DFT results

FeInVF6 [C2] by HSE → largest sphere-integrated Fe moment magnitude 3.46 μ_B, largest sphere-integrated V moment magnitude 1.54 μ_B
BaCoNpO5 [C2/c] by HSE → largest sphere-integrated Co moment magnitude 2.49 μ_B, largest sphere-integrated Np moment magnitude 1.09 μ_B
Ir$_3$La$_5$MgO$_{16}$ [P$\bar{1}$, #2] by HSE → largest sphere-integrated Ir moment magnitude 0.84 μ_B, largest sphere-integrated O moment magnitude 0.25 μ_B
Cl$_6$MnNb [C2/c, #15] by HSE → largest sphere-integrated Mn moment magnitude 4.45 μ_B, largest sphere-integrated Nb moment magnitude 0.62 μ_B
MnO$_6$Sr$_2$Ta [I4/mmm, #139] by HSE → largest sphere-integrated Mn moment magnitude 3.28 μ_B
Na6FeBr2Cl6 [Fm-3m] by HSE → largest sphere-integrated Fe moment magnitude 3.65 μ_B
Ba$_2$O$_6$PdSc [Fm$\bar{3}$m, #225] by HSE → largest sphere-integrated Pd moment magnitude 0.26 μ_B, largest sphere-integrated O moment magnitude 0.12 μ_B
Ba$_2$ClCrO$_3$ [P4/nmm, #129] by HSE → largest sphere-integrated Cr moment magnitude 2.35 μ_B
Ba$_2$CoF$_6$ [Cmce, #64] by HSE → largest sphere-integrated Co moment magnitude 2.65 μ_B
Ba$_2$ClF$_7$Ni$_2$ [P2$_1$/m, #11] by HSE → largest sphere-integrated Ni moment magnitude 1.73 μ_B
Br$_6$Cs$_2$NaZr [Fm$\bar{3}$m, #225] by HSE → largest sphere-integrated Zr moment magnitude 0.61 μ_B
C30H22Cl2CuN2O12 [P-1] by HSE → largest sphere-integrated Cu moment magnitude 0.74 μ_B
CoKO$_2$ [I$\bar{4}$2d, #122] by HSE → largest sphere-integrated Co moment magnitude 2.85 μ_B
CoMn$_2$O$_6$ [C2/m, #12] by HSE → largest sphere-integrated Mn moment magnitude 2.68 μ_B, largest sphere-integrated Co moment magnitude 1.11 μ_B
Cu$_2$MnO$_4$ [I4$_1$/amd, #141] by HSE → largest sphere-integrated Mn moment magnitude 3.86 μ_B
C$_9$H$_{18}$Cu$_2$N$_7$ [P$\bar{1}$, #2] by HSE → largest sphere-integrated Cu moment magnitude 0.70 μ_B